crystal & theory & result \\
\hline
Pm-3m RbAu(110) on Fd-3m Ge(100), fit 3 & r²SCAN+rVV10 & d_min (film–substrate) 2.46 Å; interface dipole -2.05 eV \\
Fm-3m TiN(100) on Fm-3m CsF(100) & r²SCAN+rVV10 & d_min (film–substrate) 2.37 Å; interface dipole 3.03 eV \\
Fd-3m MgAl2O4(100) on Pnma Sb2Se3(100), fit 2 & r²SCAN+rVV10 & d_min (film–substrate) 2.08 Å \\
orthorhombic HfTe5(010) deposited on trigonal La2O3(01-11) & r²SCAN+rVV10 & d_min (film–substrate) 3.30 Å; interface dipole 0.24 eV \\
tetragonal ZnGeP2(100) deposited on tetragonal ZnGeAs2(100), coincidence cell 3 & r²SCAN+rVV10 & closest approach of atoms across the junction 2.36 Å \\
Pm-3m TbHg(110) on Cc Cu2GeS3(010) & r²SCAN+rVV10 & d_min (film–substrate) 2.67 Å; interface dipole -1.08 eV \\
cubic LaSe(100) deposited on tetragonal NbAs(001), coincidence cell 3 & r²SCAN+rVV10 & d_min (film–substrate) 2.51 Å \\
trigonal TiTe2(0001) deposited on cubic BaS(100) & r²SCAN+rVV10 & d_min (film–substrate) 3.72 Å; interface dipole 0.773 eV \\
P63/mmc TaS2(0001) on R3m InSe(0001) & r²SCAN+rVV10 & d_min (film–substrate) 3.37 Å; interface dipole 0.43 eV \\
fcc Al(110) deposited on monoclinic Cu2SnS3(010) & r²SCAN+rVV10 & d_min (film–substrate) 2.27 Å; interface dipole -1.06 eV \\
cubic ZrRh3(100) deposited on cubic Mg3NF3(100) & r²SCAN+rVV10 & d_min (film–substrate) 2.24 Å; interface dipole 1.97 eV \\
fcc Ag(110) deposited on orthorhombic SrZrO3(010), coincidence cell 4 & r²SCAN+rVV10 & d_min (film–substrate) 2.30 Å; interface dipole 0.953 eV \\